Ba5Bi2O2 in P4/mmm
functional: r2SCAN+rVV10, harmonic, at constant volume
constant-volume heat capacity at 298 K (r2SCAN, harmonic approximation): 216.9 J/(mol K)

monoclinic Ba₃Au₃Ga in C2/m, No. 12
functional: r2SCAN
convex hull distance ΔE_hull: 46 meV per atom
cohesive energy: 3.47 eV atom⁻¹
electronic density of states at the Fermi level N(E_F): 0.62 per eV per atom
band-structure Sommerfeld coefficient γ_band: 10.15 mJ/(mol K²)
ρ_calc: 8.10 g/cm^3
spin-orbit-corrected formation energy per atom: -0.720 eV atom⁻¹